Computed values

| Crystal | Symmetry | Method | Remark | Result |
|---|---|---|---|---|
| TiTaNbCo9 | P4mm | SCAN | - | cell volume 136.7 Å³; number of formula units Z 1; volume per atom 11.39 Å³ |
| V3PtN | Pmmm | PBEsol | - | volume of the conventional unit cell 58.58 Å³; number of formula units Z 1 |
| HgSb2S4 | C2/m | BEEF-vdW | - | volume of the conventional unit cell 764.6 Å³; number of formula units Z 4 |
| LiGdAu2 | P63/mmc | r²SCAN | - | cell volume (Z = 2) 163.3 Å³ |
| Cu4Ni | I4/m | r²SCAN | - | unit-cell volume 111.8 Å³; number of atoms in the cell 10; volume per atom 11.18 Å³ |
| RuCd6 | Fm-3m | HSE06 | - | cell volume (28 atoms) 583.3 Å³; volume per atom 20.83 Å³ |
| WBeB | I4_1md | PBEsol | - | conventional cell volume (Z = 4) 109.9 Å³ |
| HgMnSe2 | R3m | r2SCAN+rVV10 | not the ground state | cell volume (hexagonal axes) 651.4 Å³; number of atoms in the cell 24; volume per atom 27.14 Å³ |
| Nb2Ga | I4/mmm | r²SCAN | - | volume of the conventional unit cell (6 atoms) 102.8 Å³ |
| TaMo15 | Pm-3m | r2SCAN+SOC | - | conventional cell volume (Z = 1) 252.1 Å³ |
| NaTi4SiN3 | Cmcm | r²SCAN | - | volume of the conventional unit cell (Z = 4) 480.2 Å³ |
| alpha-AlAsO4 | - | PBEsol | - | cell volume (18 atoms) 248.4 Å³ |
| Cs(O2)2Cl | Cm | r²SCAN | - | conventional cell volume (Z = 2) 274.2 Å³ |
| Li5IrO4 | C2/m | LDA | - | cell volume 192.7 Å³; number of formula units Z 2 |
| ZrPt3Si4 | Pm | SevenNet-l3i5 (machine-learned potential) | - | conventional cell volume 131.0 Å³; number of formula units Z 1 |
| ScTiW4 | F-43m | r2SCAN+rVV10 | - | unit cell volume 422.5 Å³; number of atoms in the cell 24 |